Simulation summary

MgAu2F8 [P21/c], F vacancy, site 4e at 0.43 0.7 0.28, in the growth that favours it most
functional: r2SCAN with HSE06 band edges
midgap formation energy: 1.05 eV